rhombohedral MgHgBe₃S₅ (R3m, #160) by PET-OMat-S (machine-learned potential) => volume of the unit cell (hexagonal axes, Z = 3) 548.0 Å³
cubic NbTa₂ (Fd3̄m, #227) by HSE06 => volume of the unit cell 449.5 Å³, number of formula units Z 8
monoclinic InGaAlN₃ (Cc, #9) by PBE => volume of the unit cell 305.4 Å³, number of formula units Z 4, volume per atom 12.73 Å³
rhombohedral In₃S₄ (R3̄m, #166) by r2SCAN => volume of the unit cell (hexagonal axes, 21 atoms) 482.4 Å³
hexagonal Zr₄N₂TeSe (P6̄m2, #187) by HSE06 => volume of the unit cell 132.5 Å³, number of atoms in the cell 8
Ag5CrSi2O8 (C2) by PBE+U => volume of the unit cell (Z = 2) 459.8 Å³
Li3AgI4 (I-42m) by PBEsol => volume of the unit cell 513.7 Å³, number of formula units Z 2, volume per atom 32.11 Å³
hexagonal CaLaPt₂Ni₆B₂ (P6/mmm, #191) by WC => volume of the unit cell (12 atoms) 159.9 Å³
monoclinic TiTa₅ (C2/m, #12) by MACE-MPA-0 (machine-learned potential) => volume of the unit cell 216.4 Å³, number of formula units Z 2
orthorhombic CSe (Pnma, #62) by r2SCAN+D3(BJ) => volume of the unit cell (Z = 4) 216.5 Å³
monoclinic hexavanadium tridecaoxide (C2/m, #12) by r2SCAN => volume of the unit cell 431.7 Å³, number of atoms in the cell 38
orthorhombic RbScGaF₇ (Immm, #71) by SevenNet-l3i5+D3(BJ) (machine-learned potential) => volume of the unit cell 549.7 Å³, number of atoms in the cell 40
monoclinic Si₂Sb₂Te (P2/c, #13) by r2SCAN+rVV10 => volume of the unit cell (Z = 16) 2206 Å³, volume per atom 27.58 Å³
monoclinic MgZn₂Al₂Si₃N₈ (Pm, #6) by LDA => volume of the unit cell 163.1 Å³, number of formula units Z 1
monoclinic Mg₂PN₃ (Cc, #9) by r2SCAN => volume of the unit cell (24 atoms) 261.1 Å³, volume per atom 10.88 Å³
monoclinic As₂Se₂S (C2/m, #12) by r2SCAN+rVV10 => volume of the unit cell 474.2 Å³, number of atoms in the cell 20, volume per atom 23.71 Å³
monoclinic NaCaMn₂O₄ (C2/m, #12) by r2SCAN => volume of the unit cell (Z = 4) 365.4 Å³
Cs2SnI6 (Fm-3m) by r2SCAN => volume of the unit cell (Z = 4) 1660 Å³
monoclinic LiSc₃As₂TeS (P2₁/m, #11) by r2SCAN => volume of the unit cell 346.7 Å³, number of formula units Z 2, volume per atom 21.67 Å³
monoclinic Pt₃Pd₆Tl₂Cd (C2/m, #12) by r2SCAN => volume of the unit cell (24 atoms) 393.8 Å³
tetragonal LaBi₂O₄Cl (P4/mmm, #123) by PBEsol => volume of the unit cell 139.3 Å³, number of formula units Z 1, volume per atom 17.41 Å³
MoSi2-type Cr₂Al by SevenNet-l3i5 (machine-learned potential) => volume of the unit cell (Z = 2) 75.64 Å³
hexagonal MoNiSn (P6₃/mmc, #194) by PET-OMat-S (machine-learned potential) => volume of the unit cell 93.86 Å³, number of formula units Z 2
CuZn2Te2I (P3m1) by r2SCAN => volume of the unit cell (Z = 1) 169.9 Å³, volume per atom 28.32 Å³
orthorhombic Hf₂TiCN₂ (Imm2, #44) by SevenNet-l3i5 (machine-learned potential) => volume of the unit cell (Z = 2) 136.2 Å³
monoclinic disodium trisilicate (C2/c, #15) by r2SCAN => volume of the unit cell (48 atoms) 486.2 Å³
GaAl2N2As (Cm) by PBEsol => volume of the unit cell (Z = 2) 166.4 Å³
tetragonal LaRu₂P₂ (I4/mmm, #139) by PBE => volume of the unit cell 178.4 Å³, number of atoms in the cell 10
orthorhombic Sr₂Ga₂S₅ (Pbca, #61) by r2SCAN => volume of the unit cell (72 atoms) 1698 Å³
ScCuSe2 (Pnma) by r2SCAN => volume of the unit cell (16 atoms) 332.5 Å³
rhombohedral InNbF₆ (R3̄, #148) by r2SCAN => volume of the unit cell (hexagonal axes) 453.6 Å³, number of formula units Z 3
cubic zirconium trialuminide by r2SCAN => volume of the unit cell 68.20 Å³, number of formula units Z 1, volume per atom 17.05 Å³